First-principles data

According to r²SCAN+rVV10, CeEuP2 in R-3m has a resistivity × MFP, worst axis of 118 ×10⁻¹⁶ Ω m² and a transport spin polarisation of 98 %.
At the DFT (r2SCAN) level, Ni3SnSb5 in P2/m shows a DOS at the Fermi level of 0.36 per eV per atom.
At the DFT (r2SCAN) level, Rh2CuSn4 in R-3m shows a bare intraband plasma frequency ħω_p of 5.99 eV, an unscreened plasma energy (minimum over polarisation directions) of 4.52 eV, an energy of the lowest plasmon mode of 14.78 eV, a plasmonic quality factor −ε1/ε2 at 633 nm of 0.17, an αs (opaque sample) of 38 % and a T_lum (film thickness 10 nm) of 27 %.
At the DFT (r2SCAN) level, Pd7AgSe2 in I4/mmm shows a distance between the nearest palladium and selenium atoms of 2.51 Å, a distance between the nearest palladium and silver atoms of 2.83 Å and a shortest Pd–Pd bond length of 2.83 Å.
At the DFT (r2SCAN) level, Y6ZnIn5 in Cmmm shows an interband imaginary permittivity ε″ at 3 eV of 12 and an interband imaginary permittivity ε″ at 5 eV of 5.6.
At the DFT (r2SCAN) level, BaSm2O4 in Pnma shows a vibrational free energy F_vib at T = 50 K of 47 meV atom⁻¹, a vibrational free energy F_vib at T = 100 K of 44 meV atom⁻¹, a vibrational free energy F_vib at T = 200 K of 30 meV atom⁻¹, a vibrational free energy F_vib at T = 298 K of 7 meV atom⁻¹, a vibrational free energy F_vib at T = 600 K of -104 meV atom⁻¹ and a vibrational free energy F_vib at T = 1000 K of -308 meV atom⁻¹.
At the DFT (r2SCAN) level, CsAlGeO4 in Imm2 shows a valence-band separation Ev1 − Ev2 of 0.00 eV.
At the DFT (r2SCAN) level, Cs5Ge2TeS6 in C2/m shows an ε_elec from r2SCAN of 3.38.
According to DFT (r2SCAN), Li2Mg2TlGaO6 in C2 (+1.5% biaxial strain parallel to (001)) has a maximum distance from Li to its first-shell neighbors of 2.375 Å and a (001) out-of-plane strain of -0.673 %.
According to r²SCAN+rVV10, Ga2S3 in Cmc21 (absolute temperature 300 K) has a κph ∥ a of 3.5 W/m-K, a lattice thermal conductivity along the b axis of 0.98 W/m-K and a lattice thermal conductivity along the c axis of 4.3 W/m-K.
At the DFT (PBEsol) level, Ba4CaTe5 in R-3m shows a computed VBM–CBM gap of 1.36 eV.
According to r²SCAN+rVV10, Fddd Ag2SeO4(001) on P-3m1 Ba3MgNb2O9(0001) has a work per unit area to separate the interface into two free surfaces of 0.621 J/m², a shortest interatomic distance across the interface of 2.02 Å and an interface dipole potential of 1.58 eV.
According to DFT (r2SCAN), FeSi4P4 in P1 has a Si rms vibrational amplitude per axis at 0 K of 4.6 pm, a Si rms vibrational amplitude per axis at 300 K of 6.7 pm, a P rms vibrational amplitude per axis at 0 K of 4.4 pm, a P rms vibrational amplitude per axis at 300 K of 6.5 pm, a Fe rms vibrational amplitude per axis at 0 K of 3.5 pm and a Fe rms vibrational amplitude per axis at 300 K of 5.4 pm.
According to DFT (r2SCAN), wurtzite ZnO (+2.4% biaxial strain parallel to (10-10)) has a softest optical mode frequency at q = 0 (negative if unstable) of 91.11 cm⁻¹.
According to DFT (r2SCAN), D019 YAl3 in P63/mmc has a modulus of rigidity of 44.9 GPa, a modulus of elasticity of 112 GPa, a negative ratio of transverse to axial strain of 0.25, a density of 3.59 g/cm^3, a B of 73.4 GPa and a Ranganathan–Ostoja-Starzewski anisotropy index of 1.5. When YAl3 (phase not stated) is measured, the density is 3.613 g/cm³ (X-ray density).
At the DFT (PBEsol) level, a neutral Cu vacancy (site 3 of 5) in PtCu5 in Cm (36-atom cell, Cu-rich) shows a formation enthalpy of 1.25 eV.
According to DFT (r2SCAN), MnPt2Cu in I4/mmm has a second-order elastic constant C11 of 272 GPa, a second-order elastic constant C12 of 159 GPa, a second-order elastic constant C13 of 160 GPa, a second-order elastic constant C33 of 242 GPa, a second-order elastic constant C44 of 99.6 GPa and a second-order elastic constant C66 of 119 GPa.
At the DFT (r2SCAN) level, TaMo3 in Imma shows a CIE 1976 lightness of 81, a CIELAB a* of 1, a colour coordinate b* of 1 and a CIE 1976 a,b chroma of 1.
At the DFT (r2SCAN) level, La5Ni in Cm shows a ΔHf of -0.05 eV per atom.
According to DFT (r2SCAN), β-KSiH3 in Pnma has an average Bader volume per K atom of 21.5 Å3, an average Bader volume per Si atom of 20.6 Å3 and an average Bader volume per H atom of 12.6 Å3.
According to hybrid DFT (HSE06), the (100) Sn2Te5 surface in C2/m (top layer SnTe, then Te, from the bulk band edges) has a surface ionization potential of 4.53 eV.
According to r²SCAN+rVV10, KFeUSe3 in Cmcm has a Fe local moment of 3.04 μ_B and a U local moment of -2.17 μ_B.
According to r²SCAN shifted to the HSE06 gap+SOC, BaAc2PtO5 in P4/mbm has a RI (long-wavelength limit) of 2.18, a high-frequency dielectric constant of 4.75, a refractive index at a wavelength of 589 nm of 2.25, a long-wavelength birefringence of 0.014, a Δn at 589 nm of 0.012 and an Abbe value of 24.
According to DFT-LDA, ZrHfSe2Te2 in P2/m has a ΔHf of -1.09 eV per atom.